According to DFT-r2SCAN, 237Np Mössbauer spectroscopy of orthorhombic barium neptunium oxide (Ba<sub>2</sub>Np<sub>2</sub>O<sub>7</sub>) (space group Imma) has an average isomer shift relative to NpAl<sub>2</sub> of -36 mm/s.